DFT results

| Crystal | Symmetry | Functional | V/N [Å3/atom] |
|---|---|---|---|
| Bi2Ta4Ti2HfNa | P4/mmm | r²SCAN | 20.9 |
| Os2Sm | P6_3/mmc | r²SCAN | 18.4 |
| ThCaRb2S4 | P2/m | r2SCAN+rVV10 | 28.7 |
| BaCaPBr | R-3m | SevenNet-0 (machine-learned potential) | 34.3 |